Task: estimate the DFT-r2SCAN result for HfTiNi6 [P63/mmc].
Answer: magnetization M 0.00 μB per atom

Q: What does r²SCAN+rVV10 give for LiScMg2Si2 [P-4m2]?
A: The magnetization M is 0.00 μB per atom.

Task: estimate the DFT-PBEsol result for BaC6 [P6/mmm].
Answer: magnetization M 0.00 μB per atom

Task: estimate the DFT-r2SCAN result for Zr2TiPt [P42/mmc].
Answer: magnetization M 0.00 μB per atom